## Rb₂PdF₅ in P4/mmm, at 7.5 GPa
DFT-r2SCAN results
volume per atom: 15.7 Å^3/atom